Within r2SCAN+SOC, trigonal Sn4TiC5 (space group P3m1, No. 156) is found to have a mean electron effective mass of 0.71 m_e. rhombohedral SnBi2BaS6 (space group R3, No. 146) was studied in r2SCAN+rVV10, where its mean electron effective mass equals 1.20 m_e. Within r²SCAN, hexagonal Sr5O13P3 (space group P63/m, No. 176) is found to have a mean electron effective mass of 21.00 m_e. trigonal MgCO3 (space group P321, No. 150) was studied in r²SCAN, where its mean electron effective mass equals 1.20 m_e. tetragonal NaCsTe (space group P4/nmm, No. 129) was studied in r2SCAN+rVV10, where its mean electron effective mass equals 0.26 m_e. rhombohedral C8H24As6BiN2RbS12 (space group R-3, No. 148) was studied in r2SCAN+rVV10, where its mean electron effective mass equals 0.69 m_e. Y2AlF9 (space group P-3m1) was studied in r²SCAN, where its mean electron effective mass equals 0.66 m_e. Within r2SCAN+U, K3Ni2O4 (space group P21/m) is found to have a mean electron effective mass of 18.00 m_e. C10H6Se2 (space group P-1) (at 1 GPa) was studied in HSE06+D3, where its mean electron effective mass equals 1.23 m_e. Within r2SCAN+rVV10, YSCl (space group Pmmn) is found to have a mean electron effective mass of 0.97 m_e. monoclinic SrBa5SO5 (space group Cm, No. 8) was studied in r2SCAN+D3(BJ)-ATM, where its mean electron effective mass equals 0.54 m_e. Within r2SCAN+rVV10, Cs2BaPbSb2 (space group Pmc21) is found to have a mean electron effective mass of 0.46 m_e. tetragonal Cs2GeBrCl4I (space group I4mm, No. 107) was studied in PBEsol, where its mean electron effective mass equals 0.43 m_e. Within r²SCAN, orthorhombic AgCa2SbS4 (space group Fmm2, No. 42) is found to have a mean electron effective mass of 0.48 m_e. triclinic C12H16NiO2Se8 (space group P-1, No. 2) was studied in HISS, where its mean electron effective mass equals 1.86 m_e. Within r²SCAN, Na2Al2Si3O10·2H2O (space group Fdd2) is found to have a mean electron effective mass of 0.53 m_e.